Task: estimate the r2SCAN result for Fe2NiPt (space group P4/mmm, No. 123).
Answer: magnetic anisotropy field μ₀H_K calculated self-consistently with r²SCAN 4.1 T, dimensionless magnetic hardness calculated self-consistently with r²SCAN 1.12, (BH)max upper limit (r2SCAN, self-consistent) 540 kJ/m³ and μ_0M (r2SCAN) 1.65 T